Within DFT (r2SCAN), HfRh4Zn2Ga in P4/mmm, #123 is found to have a unit cell volume of 113.5 Å³ and a number of atoms in the cell of 8.